Computed values

1. TiVWIr (space group F4̄3m, cubic): r²SCAN colour CIELAB (L*) 82, colour CIELAB (a*) 2, colour CIELAB (b*) -2, colour CIELAB (C*) 3
2. amorphous Si86B14 oxide: r2SCAN+rVV10 (remark: a learned potential made the glass) density 2.17 g/cm³
3. ZnBeTe2 (space group Pmn21): r²SCAN powder d 21.2 pm/V, largest d with pump and harmonic polarised alike 30.0 pm/V, Miller ratio 0.082 pm/V
4. amorphous Hf₀.₅Lu₀.₃₉Si₀.₁₁O₀.₇₇N₀.₆₉: r2SCAN+rVV10 (remark: a learned potential made the glass) harmonic heat capacity (500 K) 0.299 J/(g K), harmonic heat capacity (600 K) 0.309 J/(g K)
5. TlYS₂ (space group R3̄m, rhombohedral), holes: HSE06+SOC Seebeck coefficient at 300 K (doping 1e+18 per cm³) 365 μV/K, Seebeck coefficient at 300 K (doping 1e+19 per cm³) 179 μV/K, Seebeck coefficient at 300 K (doping 1e+20 per cm³) 54 μV/K
6. Eu₂AlH₇ (space group C2/c, monoclinic): r²SCAN electrons per atom (filled shells, H 1s) 1.1, band centre from the valence band top (filled shells, H 1s) -4.95 eV
7. Pr₄O₄(PO₄)Cl (space group Pmn2₁, orthorhombic): r²SCAN elastic constant (C11) 144 GPa, elastic constant (C12) 76.7 GPa, elastic constant (C13) 80.4 GPa, elastic constant (C22) 116 GPa, elastic constant (C23) 62.0 GPa, elastic constant (C33) 187 GPa
8. Ca₃In₄Al₂ (space group C2/m, monoclinic): r²SCAN interband ε2 (0.5 eV) 33, interband ε2 (0.75 eV) 24, interband ε2 (1 eV) 27, interband ε2 (1.25 eV) 30, interband ε2 (1.5 eV) 30, interband ε2 (2 eV) 24
9. emplectite (BiCuS₂), holes: r2SCAN+SOC (remark: The undoped crystal's own electrons and holes change the coefficient by 10 μV/K or more up to 10¹⁹ per cm³ at 600 K and up to 10²⁰ at 900 K, and the second set's often at heavier doping and lower temperature too. Those values, of which some even have their sign reversed, hang on the gap, and on giving electrons and holes the same relaxation time. r2SCAN usually makes a gap too narrow) Seebeck coefficient at 900 K (doping 1e+18 per cm³) -167 μV/K, Seebeck coefficient at 900 K (doping 1e+19 per cm³) -48 μV/K, Seebeck coefficient at 900 K (doping 1e+20 per cm³) 344 μV/K, Seebeck coefficient at 900 K (doping 1e+21 per cm³) 206 μV/K
10. Ca₅Co₂Nb₄O₁₈ (space group Pc, monoclinic): r2SCAN+U energy above hull 53 meV/atom, density 4.81 g/cm³
11. Sr₄IrBi (space group C2/c, monoclinic): r²SCAN magnetisation 0.012 T
12. K₄SnTe₂Se₂ (space group Pnma, orthorhombic), at 300 K: r2SCAN+rVV10 lattice thermal conductivity 0.38 W/(m K), isotopically pure lattice thermal conductivity 0.39 W/(m K), lattice thermal conductivity in 100 nm grains 0.34 W/(m K), lattice thermal diffusivity 0.35 mm²/s, isochoric heat capacity 1.10 MJ/(m³ K), heat capacity weighted anharmonic linewidth percent of frequency 5.5
13. (HPOCl3)(AsF6) (space group Pnma): r2SCAN+rVV10 volume 16.4 Å³/atom
14. Cd3SbBr3 (space group Pm-3m), -1.2% biaxial strain in the (111) plane: HSE06 calculated band gap 0.00 eV
15. Ti₂FeCoPt₂Al₂ (space group P4̄m2, tetragonal): r²SCAN shear modulus 85.9 GPa, Young's modulus 223 GPa, Poisson ratio 0.30, density 9.74 g/cm³, hydrostatic bulk modulus 183 GPa, universal anisotropy index 0.71
16. C₆H₄ClNO (space group P2₁, monoclinic), -1% biaxial strain in the (100) plane: r2SCAN+D3(BJ) longest distance from N to its first shell of neighbours 1.220 Å, strain normal to the (100) plane 0.844 %